First-principles data

Calculations on body-centered cubic Li (100) on a cubic RuSi (100) substrate with r2SCAN+rVV10 yield a shortest distance across of 2.43 Å and an interface dipole of -1.60 eV.
With r2SCAN+rVV10, we obtain for the interface between Pt (111) and TiSi-terminated Ti5Si3 (0001) a spacing of 1.88 Å.
Calculations on an ErS contact on 3C-SiC (001) with r²SCAN yield an interface energy of 2.01 J/m².
Calculations on an As monovacancy (V_As) in Ca4As3 in Pbam (Wyckoff position 4f (0, 0.5, 0.12), growth conditions most favorable for the defect) with r2SCAN+rVV10 with HSE06 band edges yield a formation energy with Fermi level at valence band top (charge +1) of 0.68 eV.
Calculations on LiCu2VSeS3 in Cm with HLE16 (remark: doubtful) yield a mean electronic relative permittivity of 4.428 and a long-wavelength refractive index (mean over directions) of 2.104.
With r²SCAN, we obtain for YCuSe2 in P21/c a formation energy of -1.42 eV per atom.
Calculations on SrPd2GeSi in P4/nmm with r²SCAN yield a volume of 19.1 Å³ per atom.
With r²SCAN, we obtain for Th3Ni3Sn4 in I-43d a computed band gap with spin-orbit coupling of 0.00 eV.